| compound | symmetry | functional | result |
|---|---|---|---|
| Mg3Ag2Zn | Cmmm | PET-OMat-S (machine-learned potential) | unit cell volume 219.4 Å³; number of formula units Z 2; volume per atom 18.29 Å³ |
| Ce2AsO2 | P63/mmc | r²SCAN | volume of the conventional unit cell 191.4 Å³; number of atoms in the cell 10 |
| In6GaAs3Sb4 | Cm | PBEsol | volume of the unit cell (Z = 2) 862.6 Å³; volume per atom 30.81 Å³ |
| BaLa3O2 | R-3m | r²SCAN | volume of the unit cell (hexagonal axes) 475.6 Å³; number of atoms in the cell 18; volume per atom 26.42 Å³ |
| HfNb2Ga3 | P2/m | MACE-MPA-0 (machine-learned potential) | cell volume V 103.1 Å³; number of formula units Z 1 |
| La6Al7 | R-3m | PBEsol | unit cell volume (hexagonal axes, 39 atoms) 946.7 Å³ |
| C15 TiCo2 | - | PBE | unit cell volume (Z = 8) 292.7 Å³; volume per atom 12.20 Å³ |
| AgBiW2O8 | I-4 | r²SCAN | volume of the unit cell 323.5 Å³; number of atoms in the cell 24 |
| InGa4N2As3 | Imm2 | PET-OMat-S (machine-learned potential) | cell volume V 383.0 Å³; number of atoms in the cell 20 |
| rock-salt YbSe | - | r2SCAN+D3 | unit-cell volume (8 atoms) 193.0 Å³ |
| YMo2N5 | Pnc2 | r²SCAN | unit-cell volume (16 atoms) 257.8 Å³; volume per atom 16.11 Å³ |
| HgZn3S2Se2 | Pmm2 | r²SCAN | unit cell volume 180.9 Å³; number of formula units Z 1 |